Simulation summary

Crystal; Symmetry; Method; Remark; Onset of direct absorption at 1 per μm [eV]; Calculated onset above band gap [eV]; Onset of direct absorption at 10 per μm [eV]; Direct absorption at 589 nm [per μm]; Efficiency of an ideal solar cell 0.5 μm thick by direct absorption [%]
C18H13Cl2NO2; P-1; r2SCAN+rVV10 shifted to the HSE06 gap; -; 3.67; 0.07; 3.77; 0.00; 0.6
hexagonal LaMnAl₁₁O₁₉; P6₃mc; r2SCAN+U shifted to the HSE06 gap; -; 6.90; 1.78; 7.16; 0.00; 0.0
triclinic C₁₀H₁₆N₂O₉S₃; P1̄; r2SCAN+rVV10 shifted to the HSE06 gap; -; 5.30; 0.03; 5.59; 0.00; 0.0
NaBaAlF6; Pna21; r2SCAN shifted to the HSE06 gap; -; 9.76; 0.28; 10.32; 0.00; 0.0
rhombohedral MgTeF₆; R3̄; r2SCAN shifted to the HSE06 gap; -; 5.74; 0.02; 5.89; 0.00; 0.0
monoclinic Na₂CeO₃; C2/m; r2SCAN shifted to the HSE06 gap; -; 4.60; 0.26; 4.76; 0.00; 0.0
trirutile ZnTa₂O₆; -; r2SCAN shifted to the HSE06 gap; -; 4.82; 0.31; 5.02; 0.00; 0.0
Mg9Fe3Al8Si12O48; P1; r2SCAN+U shifted to the HSE06 gap; -; 5.71; 1.60; 7.45; 0.00; 0.0
C3H8N10O4; P-1; r2SCAN+rVV10 shifted to the HSE06 gap; -; 3.10; 0.05; 4.09; 0.00; 3.2
monoclinic ZnAu₂F₈; P2₁/c; r2SCAN shifted to the HSE06 gap; -; 4.14; 0.22; 5.46; 0.00; 0.0
monoclinic PdSe₂O₅; C2/c; r2SCAN+rVV10 shifted to the HSE06 gap; -; 3.45; 0.60; 4.75; 0.00; 1.4
MgPoO3; Pnma; r2SCAN shifted to the HSE06 gap+SOC; -; 3.68; 0.08; 3.79; 0.00; 0.6
triclinic C₇H₁₁O₁₅S₂Sc₃; P1̄; r2SCAN+rVV10 shifted to the HSE06 gap; -; 4.77; 0.06; 5.14; 0.00; 0.0
melilite-type Nd₂Be₂SiO₇; -; r2SCAN shifted to the HSE06 gap; 4f levels left out; 6.87; 0.17; 7.29; 0.00; 0.0
monoclinic Na₃HBrCl; P2₁/m; r2SCAN+rVV10 shifted to the HSE06 gap; -; 3.97; 0.08; 5.96; 0.00; 0.0
monoclinic YCl₄; C2/m; r2SCAN+rVV10 shifted to the HSE06 gap; -; 4.59; 0.08; 6.09; 0.00; 0.0
orthorhombic MoB₂O₆; Ibam; r2SCAN shifted to the HSE06 gap; -; 3.97; 0.01; 4.24; 0.00; 0.0
monoclinic ordered Cs₀.₅Na₀.₅VO₃; C2/c; r2SCAN shifted to the HSE06 gap; -; 4.62; 0.10; 4.92; 0.00; 0.0
triclinic KFeH₄P₄O₁₄; P1̄; r2SCAN+U+rVV10 shifted to the HSE06 gap; -; 4.44; 0.05; 4.73; 0.00; 0.0
monoclinic C₁₆H₁₆BrNO; P2₁; r2SCAN+rVV10 shifted to the HSE06 gap; -; 4.38; 0.00; 4.38; 0.00; 0.0
monoclinic Li₂Mg₂TeO₆; C2/m; r2SCAN shifted to the HSE06 gap; -; 5.53; 0.45; 6.01; 0.00; 0.0
La2UO6; Immm; r2SCAN shifted to the HSE06 gap; -; 3.67; 0.43; 3.97; 0.00; 0.9
triclinic KMn(SeO₄)₂; P1̄; r2SCAN shifted to the HSE06 gap; -; 3.16; 0.02; 3.19; 0.00; 2.1
monoclinic ordered Ba₀.₂Sr₀.₈O; C2/m; r2SCAN shifted to the HSE06 gap; -; 4.47; 0.06; 5.03; 0.00; 0.0